Calculated properties

Task: estimate the r²SCAN result for the lithium barium niobium oxide LiBa3NbO6 in R-3c, No. 167.
Answer: mean Bader atomic volume of lithium 3.8 Å³, mean Bader atomic volume of barium 23.7 Å³, mean Bader atomic volume of niobium 8.8 Å³ and mean Bader atomic volume of oxygen 15.6 Å³

Task: estimate the r²SCAN result for the praseodymium nickel arsenide PrNi2As2 in P4/nmm, No. 129.
Answer: mean Bader atomic volume of praseodymium 19.2 Å³, mean Bader atomic volume of nickel 13.1 Å³ and mean Bader atomic volume of arsenic 19.1 Å³

Task: estimate the r2SCAN+rVV10 result for C19H20O in Cmc21, No. 36.
Answer: mean Bader atomic volume of carbon 10.1 Å³, mean Bader atomic volume of hydrogen 6.8 Å³ and mean Bader atomic volume of oxygen 17.7 Å³

Task: estimate the r2SCAN+rVV10 result for RbHg2S2Br in P21/m.
Answer: mean Bader atomic volume of rubidium 28.6 Å³, mean Bader atomic volume of mercury 27.6 Å³, mean Bader atomic volume of sulfur 30.8 Å³ and mean Bader atomic volume of bromine 45.5 Å³

Task: estimate the r²SCAN result for the niobium gallium boride Nb5GaB2 in I4/mcm, No. 140.
Answer: mean Bader atomic volume of niobium 15.1 Å³, mean Bader atomic volume of gallium 18.0 Å³ and mean Bader atomic volume of boron 11.3 Å³

Task: estimate the r²SCAN result for intermetallic NiAu3Sn6 in P21/c, No. 14.
Answer: mean Bader atomic volume of nickel 14.4 Å³, mean Bader atomic volume of gold 24.4 Å³ and mean Bader atomic volume of tin 22.7 Å³

Q: What does r2SCAN+rVV10 give for C11H4Cl2F3N5O3S4 in P-1, No. 2?
A: The mean Bader atomic volume of carbon is 7.6 Å³, the mean Bader atomic volume of hydrogen is 5.7 Å³, the mean Bader atomic volume of oxygen is 17.7 Å³, the mean Bader atomic volume of nitrogen is 14.4 Å³, the mean Bader atomic volume of sulfur is 17.9 Å³ and the mean Bader atomic volume of chlorine is 27.3 Å³.

Q: What does r²SCAN give for the cesium silver iridium fluoride Cs2AgIrF6 in Fm-3m, No. 225?
A: The mean Bader atomic volume of cesium is 31.5 Å³, the mean Bader atomic volume of silver is 18.3 Å³, the mean Bader atomic volume of iridium is 13.7 Å³ and the mean Bader atomic volume of fluorine is 13.5 Å³.

Task: estimate the r2SCAN+U result for Cu2Fe3TiP6O24 in P1, No. 1.
Answer: mean Bader atomic volume of copper 10.5 Å³, mean Bader atomic volume of iron 7.4 Å³, mean Bader atomic volume of titanium 6.8 Å³, mean Bader atomic volume of phosphorus 2.8 Å³ and mean Bader atomic volume of oxygen 15.0 Å³

Task: estimate the r2SCAN+rVV10 result for Ti2Ag2P2S11 in Pnma, No. 62.
Answer: mean Bader atomic volume of silver 20.8 Å³, mean Bader atomic volume of titanium 9.0 Å³, mean Bader atomic volume of phosphorus 10.1 Å³ and mean Bader atomic volume of sulfur 24.5 Å³

Q: What does r2SCAN+U give for FeAc2SbO7 in Imma, No. 74?
A: The mean Bader atomic volume of iron is 8.5 Å³, the mean Bader atomic volume of actinium is 20.6 Å³, the mean Bader atomic volume of antimony is 9.5 Å³ and the mean Bader atomic volume of oxygen is 14.0 Å³.

Q: What does r²SCAN give for NiHf2GeSi in C2/m, No. 12?
A: The mean Bader atomic volume of hafnium is 14.5 Å³, the mean Bader atomic volume of nickel is 14.1 Å³, the mean Bader atomic volume of germanium is 20.6 Å³ and the mean Bader atomic volume of silicon is 15.7 Å³.